| Formula | Symmetry | Method | Maximum principal long-wavelength index of refraction | Oscillator energy in the single-oscillator model of refractive index dispersion [eV] |
|---|---|---|---|---|
| Sn3GeO8 | No. 154 | r²SCAN with the gap of HSE06, with independent particles | 1.74 | 8.8 |